Zn2Mg2SSe3 (space group P3m1) by r2SCAN meta-GGA → heat of formation -1.2 eV per atom
YPdSi2 (space group Cmcm), (021) surface by r2SCAN+rVV10 → γ_surf 1.5 J m⁻²